When AlMoTiW (F4̄3m) is calculated with r²SCAN (remark: without LO-TO splitting), the highest optical phonon frequency at Γ is 341 1/cm.
We ran r²SCAN on Na2PbSCl2 (I4/mmm) (remark: without LO-TO splitting) and found that its highest optical phonon frequency at Γ is 194 1/cm.
When MgY (Pm3̄m) (on the lattice of YZn) is calculated with GGA-PBEsol (remark: without LO-TO splitting), the highest optical phonon frequency at Γ is 288 1/cm.
We ran GGA-PBEsol on CTiW (P3m1) (remark: without LO-TO splitting) and found that its highest optical phonon frequency at Γ is 689 1/cm.
When LuO₆SbSr₂ (Fm3̄m) is calculated with r²SCAN (remark: without LO-TO splitting), the highest optical phonon frequency at Γ is 821 1/cm.
When AuCu3-type In₃Y is calculated with PET-OMat-S (machine-learned potential) (remark: without LO-TO splitting), the highest optical phonon frequency at Γ is 153 1/cm.
We ran GGA-PBEsol on γ-AlTi (remark: without LO-TO splitting) and found that its highest optical phonon frequency at Γ is 309 1/cm.
When CsHgScSe₃ (Cmcm) is calculated with r²SCAN (remark: without LO-TO splitting), the highest optical phonon frequency at Γ is 241 1/cm.